Computed values

r²SCAN + SOC predicts that holes in Cs₂TeI₆ (cesium hexaiodotellurate(IV)) (Fm3̄m, cubic) (remark: The undoped crystal's own electrons and holes change the coefficient by 10 μV/K or more up to 10¹⁸ per cm³ at 900 K, and the second set's often at heavier doping and lower temperature too. Those values hang on the gap, and on giving electrons and holes the same relaxation time. r2SCAN usually makes a gap too narrow. HSE06 gives these bands a gap of 1.58 eV) has a thermopower S with 1e+18 carriers/cm³ at 300 K of 658 μV K⁻¹, a thermopower S with 1e+19 carriers/cm³ at 300 K of 460 μV K⁻¹, a thermopower S with 1e+20 carriers/cm³ at 300 K of 266 μV K⁻¹ and a thermopower S with 1e+21 carriers/cm³ at 300 K of 98 μV K⁻¹.